formula  symmetry  theory  Co magnetic moment [μ_B]
Sc6CoAs2  P-62m, No. 189  r2SCAN  0.93